Crystal; Symmetry; System; Theory; Remark; Binding energy of one added Si atom [eV]
hexagonal B3Ni7; P6_3mc; Si at an interstitial site (Si_i); r²SCAN; with one B atom pushed out of its site, with the framework broken; -0.74